Sr2IrPtGa4 (Amm2), -1.5% equibiaxial strain in (001)
functional: r2SCAN
longest Ir–neighbour distance in the first coordination sphere: 2.544 Å
out-of-plane strain normal to (001): 1.324 %